AlTi$_4$Si$_2$N$_8$ (P6$_3$mc, #186); r2SCAN; total magnetic moment 0.00 μB/formula unit
Ba$_2$CaUO$_6$ (P2$_1$/c, #14); r2SCAN; net moment per formula unit 0.00 μB
NbNI (Pmmn); r2SCAN+D3; magnetic moment per formula unit 0.00 μB
In$_2$WO$_3$ (P$\bar{1}$, #2); HSE06; net moment 0.00 μB per formula unit
PtNi$_2$ (I4/mmm, #139); WC; net magnetic moment 1.63 μB/formula unit
zirconium oxynitrate (ZrO(NO$_3$)$_2$) (P$\bar{3}$1c, #163); r2SCAN+rVV10; magnetic moment 0.00 μB per formula unit
Fe4Ni (Fmmm); PBEsol; total magnetic moment per formula unit 9.52 μB
CuTi$_2$MoO$_6$ (P2$_1$/c, #14); r2SCAN+U (remark: the magnetic order is undecided); net magnetic moment per formula unit 0.00 μB
ErTl (Pm$\bar{3}$m, #221); PBEsol+U (remark: other calculations of this phase find no net moment); magnetic moment 3.18 μB/formula unit
InTi$_4$N$_5$ (C2, #5); r2SCAN; net moment 0.00 μB per formula unit
LiSrPt (Pnma); r2SCAN; net magnetic moment 0.00 μB per formula unit
caesium tetrafluoroborate (CsBF$_4$) (F$\bar{4}$3m, #216); PBE; total spin moment per formula unit 0.00 μB